{"compound": "Mg2TlIn5Si2As2P8", "space_group": "#113", "method": "r²SCAN", "conventional cell volume (Z = 2) [Å³]": 974.0}
{"compound": "LiPd2Sn", "space_group": "#225", "method": "PBEsol", "conventional cell volume [Å³]": 245.4, "number of atoms in the cell": 16, "volume per atom [Å³]": 15.34}
{"compound": "Sr3IO6", "space_group": "R-3", "method": "r²SCAN", "conventional cell volume (hexagonal axes, Z = 6) [Å³]": 1005, "volume per atom [Å³]": 16.75}
{"compound": "Ca3CoC4", "space_group": "#12", "method": "vdW-DF-cx", "conventional cell volume (16 atoms) [Å³]": 239.0, "volume per atom [Å³]": 14.94}
{"compound": "HoFeO3", "space_group": "#62", "method": "r²SCAN+D4", "conventional cell volume [Å³]": 220.0, "number of atoms in the cell": 20}
{"compound": "Zn2SeTe", "space_group": "P3m1", "method": "Stillinger-Weber (force field)", "conventional cell volume [Å³]": 102.6, "number of formula units Z": 1}
{"compound": "TiMo2Ga", "space_group": "Fm-3m", "method": "LDA", "conventional cell volume (Z = 4) [Å³]": 233.8, "volume per atom [Å³]": 14.61}
{"compound": "PdO", "space_group": "#186", "method": "PBEsol", "conventional cell volume (Z = 2) [Å³]": 47.72, "volume per atom [Å³]": 11.93}
{"compound": "Hg4CdSe4Te", "space_group": "#44", "method": "PBEsol", "conventional cell volume [Å³]": 599.6, "number of formula units Z": 2, "volume per atom [Å³]": 29.98}
{"compound": "MnPt4Zn3", "space_group": "#47", "method": "r²SCAN+rVV10", "conventional cell volume [Å³]": 113.4, "number of atoms in the cell": 8}
{"compound": "hexagonal-diamond Ge", "method": "AM05", "conventional cell volume (4 atoms) [Å³]": 93.89}
{"compound": "SrAuGe2", "space_group": "#63", "method": "MACE-MPA-0 (machine-learned potential)", "conventional cell volume (Z = 4) [Å³]": 380.3}
{"compound": "CrNb4S8", "space_group": "#194", "method": "r²SCAN+rVV10", "conventional cell volume (26 atoms) [Å³]": 460.5}
{"compound": "Ca2ZnNSb", "space_group": "#11", "method": "MACE-MPA-0 (machine-learned potential)", "conventional cell volume [Å³]": 219.4, "number of formula units Z": 2, "volume per atom [Å³]": 21.94}
{"compound": "Cu2Ta2P3Cl3", "space_group": "#38", "method": "MACE-MPA-0 (machine-learned potential)", "conventional cell volume [Å³]": 365.1, "number of formula units Z": 2}
{"compound": "AgIn5", "space_group": "P4/mmm", "method": "HSE06", "conventional cell volume (Z = 1) [Å³]": 148.9}